| formula | space group | case | method | result |
|---|---|---|---|---|
| orthorhombic magnesium tin oxide (MgSnO$_2$) | Ama2 | (010) surface plane, slab thickness = 9.3 Å | SevenNet-l3i5 (machine-learned potential) | γ$_{surf}$ 0.69 J/m² |
| orthorhombic RbSr$_4$B$_3$O$_9$ | Ama2 | 600 K | r²SCAN | frequency at 50% cumulative lattice thermal conductivity for 100 nm grains 47 cm^-1; frequency at 90% cumulative lattice thermal conductivity for 100 nm grains 213 cm^-1 |